Simulation summary

## As4TeSe5 [Cm]
r2SCAN+rVV10 results
magnetic moment: 0.00 μB per formula unit

## Rh4Pt6Ni2CuAu3 [P1]
LDA results
remark: doubtful; another spin order may be lower
magnetic moment: 1.80 μB per formula unit

## ScB3O6 [C2]
r2SCAN results
magnetic moment: 0.00 μB per formula unit

## ScNb3S8 [P-3m1]
r2SCAN results
magnetic moment: 0.00 μB per formula unit

## Co3Te8 [R-3]
r2SCAN results
magnetic moment: 0.97 μB per formula unit

## Cr4AlN3 [P63/mmc]
MS1 results
remark: another spin order may be lower
magnetic moment: 10.14 μB per formula unit

## CaMgBeN2 [C2/m]
r2SCAN results
magnetic moment: 0.00 μB per formula unit

## AgZrF6 [I4/m]
HSE06 results
remark: the magnetic order is undecided
magnetic moment: 0.00 μB per formula unit

## U2AsN2 [I4/mmm]
r2SCAN results
magnetic moment: 3.0 μB per formula unit

## Ca2NdIn [Fm-3m]
PBE results
remark: another spin order may be lower
magnetic moment: 4.69 μB per formula unit

## LaYSiI2 [C2/m]
r2SCAN+rVV10 results
magnetic moment: 0.00 μB per formula unit

## ScPt2Cd [Fm-3m]
r2SCAN results
magnetic moment: 0.00 μB per formula unit